Calculated properties

VTaSi2As2 (P4mm) by PBEsol+DMFT → Sommerfeld coefficient γ 5.976 mJ/(mol K²)
GaYLaSi (Amm2) by r²SCAN → energy above the convex hull 31 meV per atom, crystal binding energy relative to isolated atoms 4.68 eV/atom, Fermi-level density of states 0.52 per eV per atom, Sommerfeld parameter γ from the bare DOS at E_F 4.92 mJ/(mol K²), ρ_calc 5.41 g/cm^3
Zr3NiPd3As4 (Pm) by r²SCAN → energy above the convex hull 19 meV per atom, crystal binding energy relative to isolated atoms 5.04 eV/atom, Fermi-level density of states 0.12 per eV per atom, Sommerfeld parameter γ from the bare DOS at E_F 3.0 mJ/(mol K²), ρ_calc 8.07 g/cm^3
Ni2SrSi2N (I4/mmm), uniaxial ε_[100] = +3%, ε_⊥ = 0 by PBEsol+DMFT → Sommerfeld coefficient γ 5.568 mJ/(mol K²)
W5NbTa2 (Fmm2) by PBEsol+DMFT → Sommerfeld coefficient γ 8.024 mJ/(mol K²)
Zn4AgPd5 (P4/mmm) by r²SCAN → energy above the convex hull 1 meV per atom, crystal binding energy relative to isolated atoms 3.44 eV/atom, Fermi-level density of states 0.22 per eV per atom, Sommerfeld parameter γ from the bare DOS at E_F 5.3 mJ/(mol K²), ρ_calc 10.44 g/cm^3
Cd2Ce3As6 (P-1) by r²SCAN → energy above the convex hull 16 meV per atom, crystal binding energy relative to isolated atoms 3.86 eV/atom, Fermi-level density of states 0.24 per eV per atom, Sommerfeld parameter γ from the bare DOS at E_F 6.3 mJ/(mol K²), ρ_calc 6.83 g/cm^3
Mo3W4V4 (C2/m) by r²SCAN → energy above the convex hull 12 meV per atom, crystal binding energy relative to isolated atoms 6.23 eV/atom, Fermi-level density of states 0.52 per eV per atom, Sommerfeld parameter γ from the bare DOS at E_F 13.6 mJ/(mol K²), ρ_calc 12.47 g/cm^3, E_form (SOC) -0.094 eV/atom